Compound & Symmetry & Case & Theory & Remark & Result & experiment \\
\hline
Ga$_2$Sc$_4$O & I4/mmm, #139 & temperature: 300 & Boltzmann equation in PET-OMat, on a structure that the potential relaxed and DFT didn't & without scattering by electrons; metallic, and in good metals electrons carry most of the heat; the lattice part leaves out scattering by electrons, so may be too high & lattice thermal conductivity κ$_b$ at room temperature from BTE calculations with an ML potential 6.32 W m⁻¹ K⁻¹; phonon thermal conductivity along the c axis at room temperature from the BTE with an ML potential 1.87 W m⁻¹ K⁻¹ & - \\
NiRuLaCa & Amm2, #38 & - & DFT (r2SCAN) & - & V/N 23.3 Å3/atom & - \\
Hg$_3$MgS$_2$Te$_2$ & R3m, #160 & - & DFT (r2SCAN) & - & softest optical mode frequency at q = 0 (negative if unstable) 17.14 cm^-1 & - \\
In$_2$Au$_9$Ag & P4/mmm, #123 & neutral indium vacancy, In-rich & DFT (r2SCAN) & - & formation energy without structural relaxation 0.93 eV; change in net magnetisation 0.0 Bohr magnetons & - \\
a-O-In-Ga-Zn (14.3 at.% In, 14.3 at.% Ga and 14.3 at.% Zn, balance O) & - & O monovacancy, mean across sites & hybrid DFT (HSE06) & this method failed its lab check; a learned potential made the glass; only 4 of 12 sites gave a value & (2+/+) double donor level above the valence band 3.15 eV; (2+/+) double donor level below the conduction band -0.41 eV; (+/0) donor level above the valence band 2.36 eV; donor ionization energy (+/0) 0.38 eV & - \\
chalcopyrite cadmium silicon arsenide & - & Cd 3d5/2 level & hybrid DFT (HSE06) & - & core-level-to-VBM binding energy difference 402.13 eV & - \\
amorphous H46Si30N14O10 at 1.978 g/cm³ & - & - & r2SCAN+rVV10 & a learned potential made the glass & average BEC of H -0.42 e; average BEC of N -2.31 e; average BEC of O -1.93 e; average BEC of Si 2.35 e & - \\
cobalt ludwigite (Co$_3$O$_5$B) & - & - & r2SCAN+U shifted to the HSE06 gap & - & refractive index n along [100] at λ = 589 nm 2.32; refractive index n$_b$ at 589 nm 2.17; real part of the refractive index for E ∥ c at 589 nm 2.33 & - \\
GaPd$_2$Ba$_2$ & R$\bar{3}$m, #166 & - & r2SCAN+rVV10 & - & unscreened plasma energy of the conduction electrons 3.78 eV; minimum unscreened plasma energy over polarizations 1.88 eV; lowest plasmon excitation energy 6.91 eV; negative of the ratio of the real to the imaginary part of the permittivity at 633 nm 0.32; solar absorptivity of the opaque material 45 %; luminous transmittance of a 10 nm thick film 47 % & - \\
Rb$_{2}$TlLaBr$_{6}$ & P2$_{1}$/c, #14 & - & r2SCAN+rVV10 & - & hull distance 55 meV atom⁻¹; atomisation energy per atom 3.61 eV/atom; ρ$_{calc}$ 4.30 g/cm³; spin-orbit-corrected formation energy per atom -1.873 eV/atom & - \\
CrIrBr6 & C2 & - & r2SCAN+U+rVV10 & - & net spin moment 0.38 μB/atom & - \\
VMn2 & C2/m & - & DFT (LDA) & doubtful: it includes the strain energy of another functional's geometry & ΔE$_f$ 0.42 eV/atom & - \\
film of P4$_2$/mnm V$_8$N(100) on Fm$\bar{3}$m Cu(110), coincidence cell 3 & - & - & r2SCAN+rVV10 & - & ideal work of separation (W$_{sep}$) 4.01 J/m^2; shortest distance across the interface 2.31 Å; work function difference (film minus the substrate) 0.467 eV & - \\
eta-Cr$_3$Nb$_3$C & - & - & DFT (r2SCAN) & - & one-dimensional r.m.s. amplitude of vibration of niobium atoms at 298 K 0.056 Å; one-dimensional r.m.s. amplitude of vibration of chromium atoms at 298 K 0.060 Å; one-dimensional r.m.s. amplitude of vibration of carbon atoms at 298 K 0.060 Å & - \\
Al$_2$Sr$_2$O$_5$ & Ima2, #46 & silicon-for-aluminum substitution, site 4b at 0.25 0.57 0.02, in the growth that favours it most & r2SCAN with HSE06 band edges & - & energy of defect formation with the Fermi level at the gap centre -0.41 eV & - \\
Ba$_3$Ti$_3$O$_{12}$B$_2$ & P$\bar{6}$2m, #189 & - & DFT (r2SCAN) & - & ρ$_{calc}$ 4.99 g/cm³; E$_{hull}$ (compound itself excluded from the hull) 14 meV atom⁻¹; atomisation energy per atom 6.55 eV/atom & - \\
stibnite Sb2S3 & Pnma & - & HSE06 + spin-orbit coupling & - & Seebeck tensor component S$_{aa}$ at 900 K without doping 282 uV/K; Seebeck coefficient S$_b$ of the undoped material at 900 K -700 uV/K & - \\
cubic scandium oxide & Ia$\bar{3}$, #206 & nitrogen-for-oxygen substitution neighboring a silicon-for-scandium substitution & hybrid DFT (HSE06) & - & net magnetic moment of the defect with charge +5 1 Bohr magnetons; net magnetic moment of the defect with charge +4 0 Bohr magnetons; net magnetic moment of the defect with charge +3 1 Bohr magnetons; net magnetic moment of the defect with charge +2 0 Bohr magnetons; net magnetic moment of the defect with charge +1 1 Bohr magnetons; net magnetic moment of the defect with charge 0 0 Bohr magnetons & - \\
FeYC & P4$_2$/mmc, #131 & lanthanum-for-yttrium substitution, 1 in 8 & TM & doubtful: it includes the strain energy of another functional's geometry & ΔE$_{sub}$ 0.83 eV & - \\
VIn$_2$F$_6$ & C2/m, #12 & spins ferromagnetic & BLYP & - & net spin moment 0.11 μB/atom & - \\
amorphous Zr$_{33.33}$O$_{66.67}$ (at.%) & - & interstitial silver & hybrid DFT (HSE06) & this method missed its lab check; a learned potential made the glass; often inside a band & trap level σ over sites (vertical transition +2 → +3, energies from E$_v$) 0.12 eV; trap level σ over sites (vertical transition +1 → +2, energies from E$_v$) 0.20 eV & - \\
(NH$_4$)$_2$CrF$_5$·6H$_2$O & P$\bar{3}$c1, #165 & - & r2SCAN+U+rVV10 & - & hull distance 4 meV atom⁻¹; ρ$_{calc}$ 1.81 g/cm³ & (NH4)2CrF5(H2O)6 (C2/c): density = 1.7 g/cm³ (single crystal) \\
C$_{18}$N$_2$S$_2$Br$_2$F$_{10}$ & P2$_1$/c, #14 & - & r2SCAN+rVV10 & - & theoretical minimum direct band gap 2.24 eV & - \\
FeCu$_3$Se$_4$ & P$\bar{4}$3m, #215 & - & DFT (r2SCAN) & - & ΔE$_f$ -0.29 eV/atom & - \\